Calculated properties

crystal	space group	case	method	result
Ag₄AlGa₃Se₈	C2, No. 5	-	SevenNet-l3i5 (machine-learned potential)	G_VRH 15.48 GPa; E_VRH 42.09 GPa; VRH Poisson's ratio 0.359; longitudinal sound speed in the polycrystalline material 3.670 km/s; polycrystalline transverse sound velocity 1.719 km/s; Θ_D (elastic) 195.1 K
CaLa₂CeN₄	C2/m, No. 12	temperature: 300	r2SCAN meta-GGA	lattice thermal conductivity κ_L in the c direction at 300 K from the phonon BTE with the r2SCAN functional 2.00 W/(m K)